Simulation summary

## trigonal CaPb$_{2}$S$_{3}$ (P$\bar{3}$m1, trigonal)
LDA results
conventional cell volume (Z = 1): 143.8 Å³

## rhombohedral Fe$_{4}$CoIn$_{2}$ (R$\bar{3}$m, rhombohedral)
PBEsol results
volume of the unit cell (hexagonal axes): 280.6 Å³
number of atoms in the cell: 21

## monoclinic F17 K3 Pb5 Th1 (#6)
r2SCAN results
cell volume V: 424.6 Å³
number of formula units Z: 1

## monoclinic Na$_{2}$NiVO$_{4}$ (C2/m, monoclinic)
SevenNet-0 (machine-learned potential) results
volume of the unit cell (Z = 2): 169.7 Å³

## orthorhombic Cr$_{3}$B$_{4}$ (Immm, orthorhombic)
PBEsol results
cell volume: 108.9 Å³
number of formula units Z: 2

## orthorhombic CsRbC$_{2}$N$_{2}$ (Pmm2, orthorhombic)
AM05 results
conventional cell volume: 178.4 Å³
number of formula units Z: 1

## La2OSe2 (Cmc21)
SevenNet-0 (machine-learned potential) results
unit cell volume (Z = 4): 511.2 Å³

## orthorhombic Co$_{2}$NiSn$_{3}$ (Cmmm, orthorhombic)
r2SCAN results
volume of the conventional unit cell: 204.2 Å³
number of formula units Z: 2

## orthorhombic WMo$_{3}$N$_{4}$ (Cmm2, orthorhombic)
HSE06 results
unit-cell volume: 158.5 Å³
number of formula units Z: 2

## rhombohedral BaSrSTe (R3m, rhombohedral)
optB88-vdW results
volume of the unit cell (hexagonal axes, 12 atoms): 421.3 Å³

## monoclinic La$_{2}$MgZrO$_{6}$ (C2/m, monoclinic)
r2SCAN results
unit cell volume (20 atoms): 264.6 Å³
volume per atom: 13.23 Å³

## tetragonal Bi7 Ir1 K8 Mg8 (#99)
r2SCAN+rVV10 results
volume of the unit cell: 767.5 Å³
number of formula units Z: 1
volume per atom: 31.98 Å³

## trigonal CaMnWO$_{6}$ (P312, trigonal)
r2SCAN results
unit cell volume (9 atoms): 111.1 Å³
volume per atom: 12.34 Å³

## tetragonal Ca$_{2}$MgAsN (P4/mmm, tetragonal)
r2SCAN+SOC results
unit-cell volume (Z = 1): 95.76 Å³

## monoclinic C$_{18}$H$_{10}$Br$_{2}$N$_{2}$O$_{4}$ (P2$_{1}$/c, monoclinic)
r2SCAN+D3(BJ) results
volume of the conventional unit cell: 741.2 Å³
number of formula units Z: 2

## trigonal Sn$_{2}$SSe (P3m1, trigonal)
SevenNet-0 (machine-learned potential) results
volume of the unit cell: 115.4 Å³
number of atoms in the cell: 4
volume per atom: 28.84 Å³

## tetragonal MnPt$_{9}$Zn$_{2}$ (P4/mmm, tetragonal)
r2SCAN results
unit cell volume: 177.8 Å³
number of formula units Z: 1

## WP (I41md)
BEEF-vdW results
cell volume V (Z = 4): 117.2 Å³
volume per atom: 14.65 Å³

## tetragonal TiTaWAl (P4mm, tetragonal)
PET-OMat-S (machine-learned potential) results
unit cell volume (4 atoms): 66.51 Å³

## NiSi3P4 (I-42m)
LDA results
unit-cell volume (Z = 2): 269.3 Å³

## CoPt2Pd (P4/mmm)
PBEsol results
volume of the unit cell: 55.40 Å³
number of atoms in the cell: 4

## rhombohedral Sc$_{5}$SbTe$_{4}$ (R$\bar{3}$m, rhombohedral)
r2SCAN+rVV10 results
cell volume (hexagonal axes): 759.3 Å³
number of formula units Z: 3

## monoclinic AlGa$_{2}$PAs$_{2}$ (C2/m, monoclinic)
HSE06 results
unit cell volume: 215.9 Å³
number of atoms in the cell: 12
volume per atom: 17.99 Å³

## Mg10ZnPb (P-62m)
PBEsol results
unit cell volume: 264.9 Å³
number of formula units Z: 1

## tetragonal ThSnPo (P4/nmm, tetragonal)
r2SCAN results
unit cell volume: 188.6 Å³
number of formula units Z: 2

## orthorhombic MnCo$_{5}$Ga$_{6}$ (Immm, orthorhombic)
r2SCAN results
volume of the conventional unit cell (Z = 2): 289.2 Å³

## monoclinic Na$_{2}$Ti$_{2}$O$_{5}$ (sodium dititanate) (C2/m, monoclinic)
HSE06 results
volume of the conventional unit cell: 245.9 Å³
number of atoms in the cell: 18

## cubic CuFCl (F$\bar{4}$3m, cubic)
r2SCAN results
unit cell volume (Z = 4): 171.6 Å³
volume per atom: 14.30 Å³

## Ga6AlP5As2 (R3m)
PET-OMat-S (machine-learned potential) results
unit cell volume (hexagonal axes, Z = 3): 909.4 Å³

## tetragonal V$_{3}$WFe$_{2}$ (P4/mmm, tetragonal)
PBEsol results
volume of the conventional unit cell: 75.34 Å³
number of atoms in the cell: 6
volume per atom: 12.56 Å³

## trigonal YCu$_{5}$O$_{4}$ (P$\bar{3}$m1, trigonal)
r2SCAN results
conventional cell volume (Z = 1): 117.7 Å³
volume per atom: 11.77 Å³

## AuCu3-type LaPd$_{3}$
r2SCAN results
cell volume (Z = 1): 74.16 Å³